{"formula": "Co1 In3", "sg": "P42/mnm", "xc": "DFT-r2SCAN", "work of adhesion Wad on Zn(0001) (r2SCAN) [J m⁻²]": 1.28, "wetting ratio Wad/2γ with Zn(0001) (r²SCAN)": 1.638}